* keutschite (AgCu2AsS4): r²SCAN+rVV10 conventional cell volume 306.7 Å³, number of atoms in the cell 16